{"formula": "α-PbO2-type GeO2", "sg": "Pbcn", "case": "holes", "xc": "HSE06 + SOC", "thermopower at 900 K for a doping level of 1e+18 cm⁻³ [uV/K]": 860, "thermopower at 900 K for a doping level of 1e+19 cm⁻³ [uV/K]": 661, "thermopower at 900 K for a doping level of 1e+20 cm⁻³ [uV/K]": 464, "thermopower at 900 K for a doping level of 1e+21 cm⁻³ [uV/K]": 275}
{"formula": "WTaSe₃Te", "sg": "#156", "xc": "r²SCAN+rVV10", "density of electronic states g(E) within roughly 0.2 eV on either side of the Fermi level [states/eV per atom]": 0.493}
{"formula": "Cr₂PdCsO₈", "sg": "#147", "xc": "r2SCAN", "enthalpy of formation [eV/atom]": -1.60}
{"formula": "YRbS₂", "sg": "#166", "case": "electrons", "xc": "r²SCAN + SOC", "thermopower at 300 K for a doping level of 1e+18 cm⁻³ [uV/K]": -536, "thermopower at 300 K for a doping level of 1e+19 cm⁻³ [uV/K]": -339, "thermopower at 300 K for a doping level of 1e+20 cm⁻³ [uV/K]": -156, "thermopower at 300 K for a doping level of 1e+21 cm⁻³ [uV/K]": -43}
{"formula": "Pd₃TiLa₂Sb₄", "sg": "#115", "xc": "r2SCAN", "remark": "metallic, and in good metals electrons carry most of the heat", "ratio of bulk modulus to shear modulus": 3.72, "longitudinal sound velocity [km s⁻¹]": 4.00, "shear sound velocity [km s⁻¹]": 1.78, "average speed of sound [km s⁻¹]": 2.01, "Debye temperature (Θ_D) [K]": 209, "κ_ph,min [W/m·K]": 0.51}
{"formula": "W₂Si₃O₁₂", "sg": "#15", "xc": "r2SCAN", "volume [Å3/atom]": 12.3}
{"formula": "CaBa₂C₆O₆N₆", "sg": "#148", "xc": "r2SCAN", "r.m.s. amplitude of thermal vibration of O along the c-axis at T = 298 K [angstrom]": 0.138, "u_rms of O perpendicular to c at 298 K [angstrom]": 0.092, "r.m.s. amplitude of thermal vibration of N along the c-axis at T = 298 K [angstrom]": 0.141, "u_rms of N perpendicular to c at 298 K [angstrom]": 0.083}
{"formula": "MoTi₃C₃N", "sg": "#160", "case": "-0.75% (101̄0) biaxial strain", "xc": "r2SCAN", "volume [Å3/atom]": 9.9}
{"formula": "ZnAu₄Y₂Ca", "sg": "#166", "xc": "r2SCAN", "imaginary part of the dielectric constant due to interband transitions at 0.5 eV": 90, "imaginary part of the dielectric constant due to interband transitions at 0.75 eV": 55, "imaginary part of the dielectric constant due to interband transitions at 1 eV": 35, "imaginary part of the dielectric constant due to interband transitions at 1.25 eV": 24, "imaginary part of the dielectric constant due to interband transitions at 1.5 eV": 14, "imaginary part of the dielectric constant due to interband transitions at 2 eV": 10}
{"formula": "olivine-type Ca₂SiS₄", "case": "missing sulfur atom, 8d site (0.17, 0.54, 0.27)", "xc": "r²SCAN with HSE06 band edges", "remark": "further charges may be stable", "no-phonon line energy for electron trapping by the defect in charge state +1 [eV]": 2.42, "reorganization energy for electron capture by the q = +1 defect [eV]": 1.08, "avg. phonon energy (e⁻ capture at q = +1) [meV]": 36, "lower bound on the Huang–Rhys factor S for electron capture in charge state +1": 29.7, "classical activation energy for non-radiative electron capture by a centre of charge +1 [eV]": 0.42, "luminescence band maximum for radiative capture of an electron by the defect with charge +1 [eV]": 1.34}
{"formula": "MgFe3Rh4", "sg": "Pmmm", "xc": "r2SCAN", "density of states at the Fermi energy [per eV per atom]": 0.29}
{"formula": "SrAgAuSn2", "sg": "I-4m2", "xc": "r2SCAN", "EFG V_zz (Sr) [×10²¹ V/m²]": 0.49, "(V_xx − V_yy)/V_zz at the Sr site": 0.00, "magnitude of C_Q(Sr) [MHz]": 3.64, "highest NQR transition frequency for Sr [MHz]": 0.607, "EFG V_zz (Ag) [×10²¹ V/m²]": -1.95, "(V_xx − V_yy)/V_zz at the Ag site": 0.00}